CuPt-ordered GaP0.5As0.5 (R3m, #160) (at 1 GPa) was studied in GFN1-xTB (tight binding), where its cell volume per atom equals 22.8 A^3/atom.